Simulation summary

When intermetallic Nd₃Ag₄Sn₄ in Immm is calculated with DFT (r2SCAN), the bulk elastic modulus is 78 GPa.
When GdFeO3 (Pnma) is measured, the bulk modulus is 182 GPa (GdFeO3-type perovskite, isothermal, from high-pressure compression). When GdFeO3 in Pnma is calculated with r²SCAN+U, the bulk elastic modulus is 191 GPa.
We ran DFT (r2SCAN) on intermetallic ScZr₂ in Cmcm and found that its bulk elastic modulus is 82 GPa.
We ran rVV10 on HfZrS₂Te₂ in C2/m and found that its bulk elastic modulus is 30 GPa.